First-principles data

Mg2NiPtSn2 (P-4m2) was studied in r2SCAN meta-GGA, where its unit cell volume (Z = 1) equals 118.4 Å³. Within r2SCAN meta-GGA, tetragonal YPtIn<sub>6</sub> (P4/mmm, No. 123) is found to have a unit cell volume (Z = 1) of 196.8 Å³. orthorhombic TaW (Cmme, No. 67) was studied in OFR2, where its unit cell volume (Z = 4) equals 133.2 Å³. cubic K<sub>3</sub>Bi (Fm-3m, No. 225) was studied in SevenNet-0 (machine-learned potential), where its unit cell volume (16 atoms) equals 669.0 Å³. monoclinic K<sub>3</sub>RbAu<sub>2</sub>P<sub>2</sub> (Pm, No. 6) was studied in r2SCAN meta-GGA, where its unit cell volume equals 231.1 Å³ and its number of formula units Z equals 1. monoclinic IrRhPt<sub>4</sub>Al<sub>4</sub> (C2/m, No. 12) was studied in HSE06 hybrid DFT, where its unit cell volume (Z = 2) equals 299.5 Å³. cubic GeTiO<sub>4</sub> (F-43m, No. 216) was studied in PET-OMat-S (machine-learned potential), where its unit cell volume equals 555.4 Å³ and its number of formula units Z equals 4. Within PET-OMat-S (machine-learned potential), cubic ScNi<sub>4</sub>Sb (F-43m, No. 216) is found to have a unit cell volume (Z = 4) of 329.6 Å³ and a volume per atom of 13.73 Å³. Within DFT (PBEsol), trigonal TaV<sub>3</sub>Ge<sub>2</sub>C<sub>2</sub> (P3m1, No. 156) is found to have a unit cell volume (8 atoms) of 97.34 Å³. Within r2SCAN+D3(BJ), C12H8AgN5Te3 (C2) is found to have a unit cell volume (58 atoms) of 828.4 Å³. Within DFT (PBE), orthorhombic ZrSe<sub>2</sub> (Pnnm, No. 58) is found to have a unit cell volume (Z = 2) of 155.9 Å³. Within r2SCAN+U, triclinic Sr<sub>16</sub>Mn<sub>7</sub>RhMo<sub>8</sub>O<sub>48</sub> (P1, No. 1) is found to have a unit cell volume (80 atoms) of 1021 Å³. monoclinic K<sub>2</sub>CePu<sub>2</sub>S<sub>6</sub> (C2/m, No. 12) was studied in r2SCAN+rVV10, where its unit cell volume (22 atoms) equals 639.1 Å³ and its volume per atom equals 29.05 Å³. tetragonal Y<sub>5</sub>Rh<sub>4</sub>Ge<sub>10</sub> (P4/mbm, No. 127) was studied in r2SCAN meta-GGA, where its unit cell volume (38 atoms) equals 723.9 Å³. L12 TaRh<sub>3</sub> (Pm-3m, No. 221) was studied in r2SCANh, where its unit cell volume equals 57.16 Å³ and its number of atoms in the cell equals 4. cubic LaPdBi (F-43m, No. 216) was studied in optB88-vdW, where its unit cell volume (Z = 4) equals 334.8 Å³. CrAsO4 (Cmmm) was studied in r2SCAN+U+rVV10, where its unit cell volume (12 atoms) equals 113.4 Å³. tetragonal K<sub>3</sub>TaSe<sub>4</sub> (I-42m, No. 121) was studied in HSEsol, where its unit cell volume (Z = 2) equals 648.6 Å³. Within r2SCAN+rVV10, cubic AuSnTe (P2<sub>1</sub>3, No. 198) is found to have a unit cell volume of 310.1 Å³ and a number of formula units Z of 4. orthorhombic Ru<sub>4</sub>Pt<sub>3</sub> (Imm2, No. 44) was studied in DFT (PBEsol), where its unit cell volume (Z = 2) equals 196.3 Å³. Within DFT (PBEsol), rhombohedral TiVC<sub>2</sub> (R-3m, No. 166) is found to have a unit cell volume (hexagonal axes) of 112.0 Å³, a number of formula units Z of 3 and a volume per atom of 9.332 Å³. Within PET-OMat-S (machine-learned potential), monoclinic Ca<sub>2</sub>FeRu<sub>3</sub>Si<sub>2</sub>P<sub>2</sub> (Cm, No. 8) is found to have a unit cell volume (Z = 4) of 646.1 Å³ and a volume per atom of 16.15 Å³. Within PBE+D4, rhombohedral Sb<sub>2</sub>SeTe<sub>2</sub> (R3m, No. 160) is found to have a unit cell volume (hexagonal axes) of 887.5 Å³ and a number of atoms in the cell of 30. Within r2SCAN meta-GGA, monoclinic YAlB<sub>2</sub>O<sub>6</sub> (C2/c, No. 15) is found to have a unit cell volume (40 atoms) of 344.8 Å³.